First-principles data

K4CdAsP [No. 160] was studied in r²SCAN, where its unit cell volume (hexagonal axes) equals 782.4 Å³ and its number of atoms in the cell equals 21.
Within r²SCAN, Nd4Cu3ReO12 [No. 59] is found to have a unit cell volume of 578.0 Å³, a number of formula units Z of 2 and a volume per atom of 14.45 Å³.
CdAg5 [No. 123] was studied in LDA, where its unit cell volume equals 99.39 Å³ and its number of atoms in the cell equals 6.
BaLa2TiO6 [No. 12] was studied in PBEsol, where its unit cell volume equals 303.6 Å³ and its number of formula units Z equals 2.
Sc2GeTe [P63/mmc] was studied in LDA, where its unit cell volume (Z = 2) equals 173.5 Å³ and its volume per atom equals 21.69 Å³.
Cu3AgCl4 [I-42m] was studied in LDA, where its unit cell volume (Z = 2) equals 310.7 Å³.
Ga2B2N3P [P-6m2] was studied in rev-vdW-DF2, where its unit cell volume equals 116.5 Å³ and its number of formula units Z equals 1.
La2NiZnSb4 [No. 115] was studied in PBE, where its unit cell volume equals 202.2 Å³, its number of atoms in the cell equals 8 and its volume per atom equals 25.28 Å³.
Within HSE06, Be7Si7B2As16 [No. 81] is found to have a unit cell volume of 580.2 Å³, a number of formula units Z of 1 and a volume per atom of 18.13 Å³.
Within LDA, Mn2ZrTiO6 [R3] is found to have a unit cell volume (hexagonal axes) of 319.9 Å³ and a number of formula units Z of 3.
Within r²SCAN, Ga4NP2As [No. 156] is found to have a unit cell volume of 148.5 Å³ and a number of atoms in the cell of 8.
BaZnO2 [P3121] was studied in rigid-ion Morse (force field), where its unit cell volume equals 204.9 Å³, its number of formula units Z equals 3 and its volume per atom equals 17.07 Å³.